Crystal	Space group	Theory	Conventional cell volume [Å³]	Number of atoms in the cell	Volume per atom [Å³]
rock-salt ZrC	Fm-3m	PET-MAD-S 1.6 (machine-learned potential)	105.4	8	13.18